BaO (baria) (P4/nmm, tetragonal) by DFT (PBE) → volume of the unit cell (4 atoms) 87.10 Å³
Ca6Au2Ga (Fmmm, orthorhombic) by DFT (r2SCAN) → volume of the unit cell (36 atoms) 1074 Å³, volume per atom 29.82 Å³
ZrTa3SiGe3Te4 (Cm, monoclinic) by rVV10 → volume of the unit cell 551.2 Å³, number of atoms in the cell 24
InAl5 (C2/m, monoclinic) by DFT (PBE) → volume of the unit cell (12 atoms) 219.9 Å³
NiSi (nickel monosilicide) (Pmmn, orthorhombic) by r2SCAN+rVV10 → volume of the unit cell (4 atoms) 44.92 Å³
SrCaPtAg (C2, monoclinic) by AM05 → volume of the unit cell (8 atoms) 204.6 Å³
Au3PO6 (Cmmm, orthorhombic) by DFT (PBEsol) → volume of the unit cell (Z = 2) 254.1 Å³
cubic Laves phase HoAl2 by DFT (r2SCAN) → volume of the unit cell 475.0 Å³, number of atoms in the cell 24, volume per atom 19.79 Å³
KLiSnF6 (P-31c) by DFT (r2SCAN) → volume of the unit cell (18 atoms) 281.2 Å³
GeSnO2 (P4mm, tetragonal) by rev-vdW-DF2 → volume of the unit cell 64.04 Å³, number of formula units Z 1
Ag3AuTe2 (R32) by DFT (PBEsol) → volume of the unit cell (hexagonal axes, 18 atoms) 499.8 Å³
Ta2NbMo9 (Immm, orthorhombic) by DFT (PBEsol) → volume of the unit cell 379.0 Å³, number of atoms in the cell 24
RuFeP2 (P2_1/m, monoclinic) by PET-OMat-S (machine-learned potential) → volume of the unit cell 99.88 Å³, number of atoms in the cell 8
Mn5Ge3Br16 (Cm, monoclinic) by r2SCAN+U+rVV10 → volume of the unit cell 1334 Å³, number of formula units Z 2
Li3BaCu2Si2 (R-3m, rhombohedral) by r2SCAN+rVV10 → volume of the unit cell (hexagonal axes) 448.3 Å³, number of atoms in the cell 24, volume per atom 18.68 Å³
GdPdAl (P-62m) by DFT (r2SCAN) → volume of the unit cell 181.5 Å³, number of atoms in the cell 9
K2ZnGeO4 (I-4, tetragonal) by vdW-DF-C09 → volume of the unit cell 238.8 Å³, number of formula units Z 2
Ti2Rh2Co2ZnAl (Pmmm, orthorhombic) by DFT (PBEsol) → volume of the unit cell 102.7 Å³, number of atoms in the cell 8
rock salt lithium chloride (Fm-3m, cubic) by r2SCAN0 → volume of the unit cell 132.1 Å³, number of formula units Z 4
Th3NiAs6 (P4/nmm, tetragonal) by DFT (r2SCAN) → volume of the unit cell 447.6 Å³, number of formula units Z 2, volume per atom 22.38 Å³
LuOBr (lutetium oxide bromide) (Pmmn, orthorhombic) by r2SCAN+rVV10+SOC → volume of the unit cell 134.2 Å³, number of atoms in the cell 6
ZrNiSi3 (Cmmm, orthorhombic) by r2SCAN+rVV10 → volume of the unit cell 297.2 Å³, number of atoms in the cell 20
K2CuAs (Cmcm, orthorhombic) by DFT (PBE) → volume of the unit cell 460.3 Å³, number of formula units Z 4
LiLa2Rh4As3 (P-4m2) by DFT (r2SCAN) → volume of the unit cell (Z = 1) 180.8 Å³, volume per atom 18.08 Å³
beta-Si3N4 (P63/m) by DFT (PBEsol) → volume of the unit cell 146.5 Å³, number of formula units Z 2, volume per atom 10.47 Å³
ZnRh2 (Fd-3m, cubic) by OFR2 → volume of the unit cell (24 atoms) 358.7 Å³, volume per atom 14.95 Å³
α-quartz BeF2 (P3121) by hybrid DFT (HSE06) → volume of the unit cell 104.1 Å³, number of atoms in the cell 9
Cd6S3Se2Te (P-4m2, tetragonal) by DFT (LDA) → volume of the unit cell (Z = 1) 321.9 Å³, volume per atom 26.82 Å³
HfZn3Al3 (R-3m) by HSEsol → volume of the unit cell (hexagonal axes) 374.1 Å³, number of formula units Z 3
NiAg5 (Cmmm) by hybrid DFT (HSE06) → volume of the unit cell 197.5 Å³, number of atoms in the cell 12
Sr4GeTe2 (Pnma, orthorhombic) by r2SCAN+rVV10 → volume of the unit cell 1022 Å³, number of formula units Z 4
Cd5SSe3Te (I4mm, tetragonal) by SOGGA → volume of the unit cell 452.9 Å³, number of atoms in the cell 20